r2SCAN meta-GGA predicts that Pt4AgSn5 [Cmcm] has a unit cell volume (Z = 4) of 832.8 Å³ and a volume per atom of 20.82 Å³.
GGA-PBEsol gives K2PbSnBi2 [P3m1] a unit cell volume of 230.1 Å³ and a number of atoms in the cell of 6.
MACE-MPA-0 (machine-learned potential) predicts that Zr3TiMo2N6 [C2/m] has a unit cell volume of 275.9 Å³ and a number of atoms in the cell of 24.
HSE06 hybrid DFT gives MoTiSiGe3 [C2] a unit cell volume (Z = 2) of 178.7 Å³.
GGA-PBEsol predicts that ReO3-type AlF3 has a unit cell volume (4 atoms) of 46.96 Å³.
r2SCAN+SOC predicts that AgIn [C2/m] has a unit cell volume of 84.20 Å³ and a number of formula units Z of 2.
r2SCAN meta-GGA gives tetragonal Mo2B [I4/mcm] a unit cell volume of 145.7 Å³, a number of formula units Z of 4 and a volume per atom of 12.14 Å³.
PET-MAD-S 1.6 (machine-learned potential) gives V15Fe [Cmmm] a unit cell volume of 421.7 Å³ and a number of atoms in the cell of 32.
r2SCAN meta-GGA predicts that Ba2YTaO6 [Fm-3m] has a unit cell volume of 605.2 Å³ and a number of formula units Z of 4.
r2SCAN meta-GGA predicts that Y4Pd3Ga [Pmm2] has a unit cell volume of 181.7 Å³ and a number of formula units Z of 1.
r2SCAN meta-GGA predicts that LaPt3Si [P4mm] has a unit cell volume of 93.70 Å³ and a number of formula units Z of 1.
r2SCAN meta-GGA predicts that ReAu11Bi6Sb12Te6 [P-3] has a unit cell volume of 950.4 Å³ and a number of formula units Z of 1.